Q: What does r2SCAN meta-GGA give for TaGa (Cmcm)?
A: The volume is 16 Å³ per atom.

Task: estimate the r2SCAN meta-GGA result for Er4Os7Ge6 (Im-3m).
Answer: volume 17 Å³ per atom